Calculated properties

With PBE0, we obtain for CaGeO₃ in R-3, #148 a volume of the unit cell (hexagonal axes, Z = 6) of 346.6 Å³. With r2SCAN, we obtain for ScNbO₄ in I4₁/a, #88 a unit cell volume (24 atoms) of 262.3 Å³ and a volume per atom of 10.93 Å³. With RPBE, we obtain for TiPtSi in F-43m, #216 a cell volume (12 atoms) of 208.4 Å³ and a volume per atom of 17.37 Å³. Calculations on LiAgO₂ in C2/m, #12 with r2SCAN yield a unit-cell volume (8 atoms) of 86.48 Å³. Calculations on hcp Al with LDA yield a unit cell volume of 31.66 Å³ and a number of atoms in the cell of 2. Calculations on Sc₂Al in P6₃/mmc, #194 with r2SCAN+D4 yield a conventional cell volume (6 atoms) of 126.5 Å³. With PBEsol, we obtain for CaCoNiGe₂ in I-4m2, #119 a conventional cell volume of 158.6 Å³ and a number of formula units Z of 2. With LDA, we obtain for SnSbBr in P3m1, #156 a unit-cell volume of 90.24 Å³ and a number of atoms in the cell of 3. Calculations on Pb₄TeSe₃ in Pm-3m, #221 with PBE yield a cell volume (8 atoms) of 251.7 Å³ and a volume per atom of 31.46 Å³. With PBEsol, we obtain for ScAgNiGa in P6₃mc, #186 a conventional cell volume (Z = 2) of 127.8 Å³. With r2SCAN, we obtain for Y₂HfN₃ in I4/mmm, #139 a unit cell volume (12 atoms) of 161.7 Å³. Calculations on Cu₈Ga in I4/mmm, #139 with HSEsol yield a unit cell volume (Z = 2) of 211.8 Å³. Calculations on Th₂Se₂S in R-3m, #166 with rev-vdW-DF2 yield a unit cell volume (hexagonal axes) of 426.9 Å³, a number of formula units Z of 3 and a volume per atom of 28.46 Å³. Calculations on C15 ZrFe₂ with PBEsol yield a volume of the conventional unit cell (Z = 8) of 331.1 Å³. With MACE-MPA-0 (machine-learned potential), we obtain for SnSiSe₄ in C2, #5 a unit cell volume of 796.4 Å³ and a number of formula units Z of 4. With PBE, we obtain for Ga₂Al₃BP₆ in P3m1, #156 a unit cell volume of 232.5 Å³ and a number of atoms in the cell of 12.